Calculated properties

Formula, Space group, Method, Result
GaInN₂, R3̄m, DFT (PBEsol), unit-cell volume (hexagonal axes) 131.8 Å³; number of atoms in the cell 12
Ir₂NbTaLa, F222, MACE-MPA-0 (machine-learned potential), conventional cell volume (Z = 4) 429.5 Å³
Zn₃BeSe₂Te₂, Pmm2, DFT (PBEsol), cell volume 188.6 Å³; number of formula units Z 1
ScMgZrPd, P4mm, DFT (r2SCAN), unit cell volume 79.48 Å³; number of formula units Z 1